Be2CuGaSe4 in I-4; DD-RSH-CAM with spin-orbit coupling; calculated E_g 2.96 eV
Gd2O10Rb5Sc3 in P2/c; HSE06 hybrid DFT; calculated E_g 4.79 eV
CO6Sr2W in P-1; HSE06 hybrid DFT; calculated E_g 2.67 eV
PdPt5Zn4 in P4/mmm; r2SCAN meta-GGA; calculated E_g 0.00 eV
Bi2Na2O2SSe in P4mm, +1.5% uniaxial strain along [001], other dimensions held; BLYP; calculated E_g 0.75 eV
Na2ZnGe2S6 in Cc; HSE06 hybrid DFT; calculated E_g 3.49 eV [experiment: band gap = 3.25 eV]
antiperovskite InNTi3, +1.2% biaxial strain in the (111) plane; HSEsol; calculated E_g 0.00 eV
EuH6O16S4 in P-1; HSE06 hybrid DFT; calculated E_g 3.72 eV